Calculated properties

## CuSr$_2$Li$_7$N$_4$ [Imm2]
r²SCAN shifted to the HSE06 gap results
n$_a$(589 nm): 2.63
n (E ∥ b, λ = 589 nm): 2.48
c-axis refractive index at 589 nm: 2.61

## W$_6$LiCCl$_{18}$ [P1]
r²SCAN+U shifted to the HSE06 gap results
refractive index at 51° from [001] at a wavelength of 589 nm: 2.31
index of refraction at 30° to the a-axis for a wavelength of 589 nm: 2.33
refractive index at 45° from [001] at a wavelength of 589 nm: 2.43

## SrSiAs$_2$O$_8$ [C2/m]
r²SCAN shifted to the HSE06 gap results
index of refraction at 5° to the a-axis for a wavelength of 589 nm: 1.72
n (E ∥ b, λ = 589 nm): 1.73
refractive index at 589 nm nearly normal to the ab plane: 1.77

## triclinic MnH₁₀C₈O₁₂ [P1̄]
r²SCAN+U+rVV10 shifted to the HSE06 gap results
RI at 589 nm (vibration direction 42° from b): 1.47
refractive index at 27° from [001] at a wavelength of 589 nm: 1.96
RI at 589 nm (vibration direction 54° from b): 2.00

## PbSe [Cm]
r²SCAN+rVV10 shifted to the HSE06 gap results
index of refraction at 8° to the a-axis for a wavelength of 589 nm: 4.21
n (E ∥ b, λ = 589 nm): 4.47
refractive index at 589 nm nearly normal to the ab plane: 4.83
experimental value: PbSe (Fm-3m): refractive index = 4.59 (at 3000 nm, average of several specimens, reflection)

## In$_3$IBr$_2$ [I4/mmm]
r²SCAN+rVV10 shifted to the HSE06 gap results
real part of the refractive index at 589 nm with the electric field perpendicular to c: 3.13
c-axis refractive index at 589 nm: 2.99

## HgWO3F2 [P21/m]
r²SCAN shifted to the HSE06 gap results
refractive index at 21° from [001] at a wavelength of 589 nm: 1.88
n (E ∥ b, λ = 589 nm): 2.00
index of refraction at 40° to the a-axis for a wavelength of 589 nm: 2.02

## CePbSr$_4$O$_8$ [P2/m]
r²SCAN shifted to the HSE06 gap results
index of refraction at 3° to the a-axis for a wavelength of 589 nm: 2.03
refractive index at 589 nm nearly normal to the ab plane: 2.08
n (E ∥ b, λ = 589 nm): 2.09

## Sn$_2$GaRbF$_8$ [P$\bar{1}$]
r²SCAN+rVV10 shifted to the HSE06 gap results
RI at 589 nm (vibration direction 46° from b): 1.67
RI at 589 nm (vibration direction 44° from b): 1.70
refractive index at 43° from [001] at a wavelength of 589 nm: 1.74

## CsCe(SeO4)2 [P-3]
r²SCAN shifted to the HSE06 gap results
real part of the refractive index at 589 nm with the electric field perpendicular to c: 1.57
c-axis refractive index at 589 nm: 1.59

## CsAs$_4$O$_6$Br [P6/mmm]
r²SCAN+rVV10 shifted to the HSE06 gap results
real part of the refractive index at 589 nm with the electric field perpendicular to c: 2.04
c-axis refractive index at 589 nm: 1.88

## VTaAg$_6$Se$_8$ [P$\bar{4}$m2]
r²SCAN+rVV10 shifted to the HSE06 gap results
real part of the refractive index at 589 nm with the electric field perpendicular to c: 2.93
c-axis refractive index at 589 nm: 2.89

## Cu$_2$Pt(NH$_3$)$_2$(CN)$_6$ [P$\bar{3}$m1]
r²SCAN+rVV10 shifted to the HSE06 gap results
real part of the refractive index at 589 nm with the electric field perpendicular to c: 1.94
c-axis refractive index at 589 nm: 1.78

## Sr2Ti6O13 [C2/m]
r²SCAN+U shifted to the HSE06 gap results
index of refraction at 33° to the a-axis for a wavelength of 589 nm: 1.41
refractive index at 24° from [001] at a wavelength of 589 nm: 2.24
n (E ∥ b, λ = 589 nm): 2.34

## RbNaMg2Sb2 [P4mm]
r²SCAN+rVV10 shifted to the HSE06 gap results
real part of the refractive index at 589 nm with the electric field perpendicular to c: 3.31
c-axis refractive index at 589 nm: 3.40

## AuYBaS$_3$ [Cmcm]
r²SCAN shifted to the HSE06 gap results
n$_a$(589 nm): 2.72
n (E ∥ b, λ = 589 nm): 2.64
c-axis refractive index at 589 nm: 2.73